Computed values

Compound & Space group & Theory & Energy above hull [meV/atom] & Cohesive energy [eV/atom] & Density [g/cm³] & Formation energy with spin-orbit coupling [eV/atom] \\
\hline
K$_{2}$CeYTe$_{4}$ & P2/m & r2SCAN+rVV10 & 4 & 4.23 & 4.67 & -1.654 \\